DFT results

According to HSE06, Mn4Na3F12 (space group Im-3) has a calculated gap of one spin of 9.09 eV.

At the r2SCAN+rVV10 level, Bi2K2SeS3 (space group P1) shows a nearest neighbours (Bi–S) of 2.55 Å, a nearest neighbours (Bi–Se) of 2.72 Å and a nearest neighbours (K–S) of 3.11 Å.

At the PBEsol level, the (100) surface of BaPb2F5I (space group P4/nmm) (9.0 Å film) shows a surface ionization energy of 6.4 eV.

At the LDA level, RhIr2Al3 (space group P4/mmm) shows an energy of formation of -1.0 eV per atom.

According to r2SCAN+rVV10, melt-quenched amorphous (HfO2)0.496(La2O3)0.195(Al2O3)0.18(Y2O3)0.128 (remark: a learned potential made the glass) has an electronic dielectric constant of 3.90 and a static dielectric constant of 18.8.

At the r2SCAN level, ullmannite-type NiSbSe shows a plasma energy of 2.9 eV, a root mean square Fermi speed of 0.34 ×10⁶ m/s, a states of both spins at Fermi level of 0.55 per eV per atom, an electron phonon coupling lambda of 0.27, a transport electron phonon coupling of 0.27 and a phonon energy below which half of the transport coupling lies of 16 meV.

According to r2SCAN+U, VHfCa2O6 (space group P21/c) has a mean Bader charge (Ca) of 1.60 e, a mean Bader charge (Hf) of 2.65 e, a mean Bader charge (V) of 2.25 e and a mean Bader charge (O) of -1.35 e.

At the r2SCAN+rVV10 level, CsHg2AuSi2Te6 (space group P-1) shows a density of 6.07 g/cm³ and a cohesive energy of 2.80 eV/atom.